{"formula": "HfNaCsSe3", "sg": "No. 63", "xc": "r²SCAN+rVV10", "E_above_hull [meV per atom]": 43, "atomization energy per atom [eV/atom]": 4.32, "density [g/cm³]": 4.98, "energy of formation including the spin-orbit interaction [eV/atom]": -1.533}
{"formula": "cubic indium oxide", "case": "C_O-C_O", "xc": "DFT-HSE06", "remark": "a level of C_O–C_O may be missing", "magnetic moment (q = +4) [Bohr magnetons]": 0, "magnetic moment (q = +2) [Bohr magnetons]": 0}
{"formula": "ordered Sr0.5Ca0.5O2", "sg": "No. 5", "xc": "DD-r²SCANH with spin-orbit coupling", "computed E_g [eV]": 7.0}
{"formula": "KLi6BiO6", "sg": "R-3m", "case": "at 600 K", "xc": "DFT-r2SCAN", "lattice thermal conductivity κ_L [W/m-K]": 3.5, "lattice thermal conductivity κ_l in the absence of isotopic disorder [W/m-K]": 3.6, "lattice thermal conductivity at a crystallite size of 100 nm [W/m-K]": 3.0, "thermal diffusivity α (lattice only) [mm²/s]": 0.98, "isochoric volumetric heat capacity [MJ/(m³ K)]": 3.60, "heat-capacity-weighted anharmonic phonon linewidth as a percentage of frequency": 4.6}
{"formula": "NpCuSr2O6", "sg": "No. 12", "xc": "DFT-r2SCAN", "E_above_hull [meV per atom]": 31, "atomization energy per atom [eV/atom]": 5.64, "density [g/cm³]": 6.89, "energy of formation including the spin-orbit interaction [eV/atom]": -2.779}
{"formula": "calcite-type scandium borate", "xc": "DFT-r2SCAN", "largest principal value of the lattice thermal conductivity tensor at 300 K calculated with the r²SCAN functional [W/m-K]": 18.34}
{"formula": "ZnPd", "sg": "No. 198", "xc": "DFT-r2SCAN", "resistivity ρ at 300 K [μΩ-cm]": 15}
{"formula": "Ag5Te2Se2", "sg": "No. 12", "xc": "r²SCAN+rVV10", "reflectance (λ = 450 nm) [%]": 37, "reflectance (λ = 550 nm) [%]": 35, "reflectance (λ = 633 nm) [%]": 31, "reflectance (λ = 650 nm) [%]": 31}
{"formula": "lithium", "sg": "No. 229", "case": "-2.4% axial strain in the [001] direction", "xc": "DFT-HSE06", "density of states within about 0.2 eV of the Fermi energy [states/eV per atom]": 0.401, "⟨v_F⟩ [10⁵ m/s]": 10.10, "E_strain [meV per atom]": -0.472, "σ (uniaxial, tension positive) [GPa]": 0.031}
{"formula": "In2AgLa2", "sg": "No. 12", "xc": "DFT-r2SCAN", "N(E_F) [per eV per atom]": 0.76}
{"formula": "GaMgF5", "sg": "No. 20", "xc": "DFT-r2SCAN", "ratio of bulk modulus to shear modulus": 1.84, "compressional wave velocity [km s⁻¹]": 6.13, "sound velocity v_T (shear mode) [km s⁻¹]": 3.44, "Debye sound velocity v_D [km s⁻¹]": 3.83, "T_Debye [K]": 513, "lower limit of lattice thermal conductivity [W/m-K]": 1.5}
{"formula": "ordered Ba0.1875Sr0.8125", "sg": "No. 38", "xc": "DFT-r2SCAN", "atomization energy per atom [eV/atom]": 1.83, "density [g/cm³]": 2.81}
{"formula": "Zn3Ba2", "sg": "No. 164", "xc": "DFT-PBEsol", "wavenumber of the lowest-lying optical phonon at the Brillouin zone centre (negative if imaginary) [cm-1]": 30.41, "basal-plane resistivity due to electron-phonon scattering at 300 K [μΩ-cm]": 45.44, "phonon-limited resistivity along the c axis at 300 K [μΩ-cm]": 103.7, "electron-phonon coupling strength λ": 0.606, "electron MFP at 300 K [nm]": 4.331}
{"formula": "Sc2Si4O11", "sg": "P-1", "xc": "HSE06+D3", "density [g/cm³]": 2.542, "mean nearest-neighbour (NN) spacing [angstrom]": 1.662, "lattice parameter a [angstrom]": 5.288, "lattice constant b [angstrom]": 5.289, "c [angstrom]": 10.01, "average Sc-site bond length (5 nearest neighbors) [angstrom]": 2.005}
{"formula": "SrAu2Al2", "sg": "P4/nmm", "xc": "WC", "remark": "doubtful: it includes the strain energy of another functional's geometry", "formation energy [eV/atom]": -0.7}
{"formula": "AlGa2Ir2NiV3", "sg": "No. 38", "xc": "DFT-r2SCAN", "largest local spin moment inside an integration sphere [Bohr magnetons]": 0.87}
{"formula": "cubic YSe(100)/tetragonal Th2N2Te(102) interface", "xc": "r²SCAN+rVV10", "minimum distance across the interface d_min [angstrom]": 2.33, "interface dipole [eV]": 0.678}
{"formula": "Nb3Ba5O3F20", "sg": "No. 176", "xc": "DFT-r2SCAN", "E_above_hull [meV per atom]": 52, "atomization energy per atom [eV/atom]": 5.47, "density [g/cm³]": 4.83}
{"formula": "IrRb3F6", "sg": "No. 12", "xc": "DFT-r2SCAN", "Rb 4p electron count per atom (filled states)": 6.0, "rubidium 4p band centre (filled states only, valence band top at zero) [eV]": -10.56, "Ir 5d electron count per atom (filled states)": 7.0, "iridium 5d band centre (filled states only, valence band top at zero) [eV]": -1.75, "F 2p electron count per atom (filled states)": 5.7, "fluorine 2p band centre (filled states only, valence band top at zero) [eV]": -4.83}
{"formula": "Np3MgRb2O12", "sg": "No. 166", "xc": "DFT-r2SCAN", "energy offset ΔE to the next same-spin valence band [eV]": 0.61, "magnitude of the VBM offset between spin channels [eV]": 0.50}
{"formula": "amorphous Ti29Te71 oxide", "xc": "r²SCAN+rVV10", "remark": "a learned potential made the glass", "minimum thermal conductivity at 300 K (Cahill-Pohl model) [W/m-K]": 0.69, "glass-limit thermal conductivity from Cahill's formula for T ≫ Θ_D [W/m-K]": 0.73, "v_L [km s⁻¹]": 3.65, "transverse elastic wave velocity [km s⁻¹]": 2.09}
{"formula": "SnGa2Au6", "sg": "No. 12", "xc": "DFT-r2SCAN", "Au–Ga nearest-neighbor distance [angstrom]": 2.64, "Au–Sn nearest-neighbor distance [angstrom]": 2.80}
{"formula": "nickel orthovanadate", "sg": "No. 2", "xc": "AM05", "magnetic moment [Bohr magnetons per atom]": 0.3}
{"formula": "GeGa2Te4", "sg": "No. 166", "xc": "rVV10", "formation energy [eV/atom]": -0.1}